DFT (PBEsol) run on Ba2ZnSeO6 in Fm-3m finished: formation energy from the elements = -1.85 eV atom⁻¹
DFT (r2SCAN) run on Sn4Ce5 in P6_3/mcm, hexagonal finished: largest atom-resolved magnetic moment = 1.31 Bohr magnetons, Js = 0.27 T, absolute DOS spin polarization at EF = 44 %, energy change from FM to the most stable non-FM ordering = 9 meV per magnetic atom
DFT (r2SCAN) run on SnIn3Ag4Ba2 in P-4m2, tetragonal finished: formation energy from the elements = -0.36 eV atom⁻¹
DFT (r2SCAN) run on GaCo2Nb2Sb in I-42d, tetragonal finished: root-mean-square displacement of Nb along one axis at 298 K = 0.058 Å, root-mean-square displacement of Co along one axis at 298 K = 0.059 Å, root-mean-square displacement of Ga along one axis at 298 K = 0.067 Å, root-mean-square displacement of Sb along one axis at 298 K = 0.058 Å
DFT (PBEsol) run on Al10Cu2PtIr3 in Amm2, orthorhombic finished: N(E) within ~0.4 eV of EF = 0.287 states/eV per atom
DFT (r2SCAN) run on ZnAg7F12 in R-3, rhombohedral finished: phonon free energy Fph(50 K) = 32 meV atom⁻¹, phonon free energy Fph(100 K) = 26 meV atom⁻¹, phonon free energy Fph(200 K) = 4 meV atom⁻¹, phonon free energy Fph(298 K) = -28 meV atom⁻¹, phonon free energy Fph(600 K) = -170 meV atom⁻¹, phonon free energy Fph(1000 K) = -418 meV atom⁻¹
hybrid DFT (HSE06) run on AlPdMg2 in P6_3/mmc, hexagonal finished: calculated VBM–CBM gap = 0.00 eV
DFT (r2SCAN) run on Al2Ir2CoMnV2 in P-4m2, tetragonal finished: DOS at EF with SOC = 0.51 per eV per atom, cohesion energy calculated with SO coupling = 5.26 eV atom⁻¹
DFT (r2SCAN) run on Pd8Zr2Si in Immm, orthorhombic finished: imaginary dielectric function ε2 (interband only) at 0.5 eV = 38, imaginary dielectric function ε2 (interband only) at 0.75 eV = 25, imaginary dielectric function ε2 (interband only) at 1 eV = 26, imaginary dielectric function ε2 (interband only) at 1.25 eV = 25, imaginary dielectric function ε2 (interband only) at 1.5 eV = 23, imaginary dielectric function ε2 (interband only) at 2 eV = 21
r2SCAN+rVV10 run on AuK4RbP2 in P6_3/mmc, hexagonal finished: density of states effective mass for electrons = 0.32 mₑ, Nc at 300 K = 4.6e+18 cm^-3, gap to the next-higher conduction band = 0.67 eV, hole eff. mass = 3.9 mₑ, density of states effective mass of holes = 11 mₑ, valence band effective density of states Nv at 300 K = 9.7e+20 cm^-3
DFT (r2SCAN) run on AlAuSc2 in Amm2, orthorhombic finished: Sc 3d partial density of states at the Fermi level per eV per Sc atom = 0.83, Au 5d partial density of states at the Fermi level per eV per Au atom = 0.075, Al 3p partial density of states at the Fermi level per eV per Al atom = 0.32
DFT (r2SCAN) run on PuZnNaO5 in C2/c, monoclinic finished: electron effective mass = 3.20 mₑ
r2SCAN shifted to the HSE06 gap run on BaH2Te2O8 in P2_1/c, monoclinic finished: n(0) = 1.79, ε∞ = 3.20, n(589 nm) = 1.81, long-wavelength birefringence = 0.072, double refraction for 589 nm light = 0.077, Abbe number Vd = 42
DFT (r2SCAN) run on ScTe in P6_3/mmc, hexagonal finished: electronic density of states at the Fermi level N(EF) = 0.59 per eV per atom
r2SCAN + SOC run on Pt2BaS4 in P2_1/m, monoclinic (remark: The undoped crystal's own electrons and holes change the coefficient by 10 μV/K or more up to 10¹⁸ per cm³ at 900 K, and the second set's often at heavier doping and lower temperature too. Those values hang on the gap, and on giving electrons and holes the same relaxation time. r2SCAN usually makes a gap too narrow. HSE06 gives these bands a gap of 2.12 eV) finished: Seebeck coefficient S (undoped, DOS scattering, 900 K) = -749 μV/K
DFT (r2SCAN) run on YHf2N3 in P-3m1, +2% uniaxial strain along [0001], other dimensions held finished: min. optical phonon freq. at Γ (imag. as negative) = 94.39 cm-1
DFT (r2SCAN) run on GaPtO2 in R-3m, rhombohedral finished: imaginary dielectric function ε2 (interband only) at 0.5 eV = 12, imaginary dielectric function ε2 (interband only) at 0.75 eV = 9.1, imaginary dielectric function ε2 (interband only) at 1 eV = 6.8, imaginary dielectric function ε2 (interband only) at 1.25 eV = 5.3, imaginary dielectric function ε2 (interband only) at 1.5 eV = 4.3, imaginary dielectric function ε2 (interband only) at 2 eV = 3.5
HSE06 + SOC run on PdLuAs in P-62m, hexagonal, negative charge carriers (e⁻) finished: 600 K Seebeck coefficient when doped to 1e+18 carriers per cubic centimeter = -1 μV/K, 600 K Seebeck coefficient when doped to 1e+19 carriers per cubic centimeter = -2 μV/K, 600 K Seebeck coefficient when doped to 1e+20 carriers per cubic centimeter = -9 μV/K, 600 K Seebeck coefficient when doped to 1e+21 carriers per cubic centimeter = -44 μV/K
DFT (r2SCAN) run on Sc2Al3 in Fdd2 finished: per-atom electron population of the occupied Sc(3d) states = 1.9, centre of gravity of the occupied Sc 3d states with respect to the Fermi energy = -1.40 eV, per-atom electron population of the occupied Al(3p) states = 2.4, centre of gravity of the occupied Al 3p states with respect to the Fermi energy = -2.84 eV
DFT (r2SCAN) run on Sr2Pt2Si in C2/c finished: electronic density of states at the Fermi level N(EF) = 0.40 per eV per atom
DFT (r2SCAN) run on Pt3RhCo2 in Cmmm, orthorhombic finished: Js = 0.90 T, DOS spin polarization at EF = -45 %
DFT (r2SCAN) run on Ta5Ge3C in P6_3/mcm, hexagonal finished: average volume per atom = 15.1 Å^3/atom
DFT (r2SCAN) run on AlCuPt3 in Cmcm, orthorhombic finished: unscreened Drude plasma energy = 5.97 eV, lowest principal unscreened plasma frequency = 5.44 eV, energy of the lowest plasmon mode = 17.14 eV, plasmonic quality factor −ε1/ε2 at 633 nm = 0.49, solar absorptance αs (opaque) = 33 %, visible light transmittance of a 10 nm film = 27 %
r2SCAN+rVV10 run on R-3m PtCoO2(0001) on Pm-3m TmIn3(111), fit 2 finished: work of separation W_sep = 4.75 J m-2, shortest distance across the interface = 2.48 Å, work function difference (film minus the substrate) = 1.24 eV
DFT (r2SCAN) run on Cu14PtPd in Amm2, orthorhombic finished: electric field gradient (EFG) Vzz at palladium nuclei = -6.60 ×10²¹ V/m², (Vxx − Vyy)/Vzz at the Pd site = 0.13, absolute value of the nuclear quadrupole coupling constant of palladium = 105 MHz, Pd NQR frequency ν_NQR (highest line) = 31.5 MHz
MACE-MPA-0 (machine-learned potential) run on AlTiZrSc in P4/nmm, tetragonal finished: C44 = 61.87 GPa, isotropic Poisson ratio (VRH) = 0.286, longitudinal wave speed cL in a polycrystal = 5.988 km/s, S-wave velocity of the polycrystalline material = 3.280 km/s, Debye temperature from elastic constants = 403.8 K
rMS-RPBEl run on HfCrC in P3m1 finished: formation energy from the elements = -0.23 eV atom⁻¹
DFT (r2SCAN) run on AgMgZnF6 in C2/c, at 300 K finished: phonon thermal conductivity along the a axis = 4.0 W/m·K, b-axis lattice thermal conductivity = 3.1 W/m·K, κph ∥ c = 2.5 W/m·K
DFT (r2SCAN) run on CuMg2As2O8 in P-1, triclinic, T = 300 K finished: phonon frequency below which 50% of the heat is carried = 71 cm-1, phonon frequency below which 90% of the heat is carried = 188 cm-1
DFT (r2SCAN) run on CrInZnS4 in Imma, orthorhombic finished: density of states effective mass for electrons = 1.5 mₑ, Nc at 300 K = 4.7e+19 cm^-3, energy offset of the next same-spin conduction band = 0.00 eV, hole eff. mass = 1.2 mₑ, density of states effective mass of holes = 2.0 mₑ, valence band effective density of states Nv at 300 K = 7.3e+19 cm^-3
DFT (r2SCAN) run on CaAlO(BO3) in Ccc2 finished: root-mean-square displacement of Ca along one axis at 298 K = 0.088 Å, root-mean-square displacement of Al along one axis at 298 K = 0.079 Å, root-mean-square displacement of B along one axis at 298 K = 0.088 Å, root-mean-square displacement of O along one axis at 298 K = 0.102 Å
hybrid DFT (HSE06) run on β-GaN finished: calculated VBM–CBM gap = 3.00 eV; vs experimental value: band gap = 3.23 eV (zincblende, 298 K)